We ran DFT-r2SCAN on SrRaGe in Pnma, no. 62 and found that its formation energy is -0.59 eV per atom.
When SrCs$_{2}$Br$_{3}$Cl in Immm, no. 71 is calculated with r2SCAN+rVV10, the m$_{e}$*[010] is 0.39 m0, the electron effective mass along the a axis is 0.39 m0 and the electron effective mass along c is 0.43 m0.
When Zr$_{3}$Hf$_{2}$N$_{4}$ in P$\bar{3}$m1, no. 164 is calculated with SevenNet-l3i5 (machine-learned potential), the incompressibility is 218 GPa.
We ran r2SCAN with spin–orbit coupling on AlVPt$_{2}$ in P4/mmm, no. 123 and found that its magnetocrystalline anisotropy coefficient is -1.57 MJ/m³ and its magnetocrystalline anisotropy energy is -0.57 meV per magnetic atom.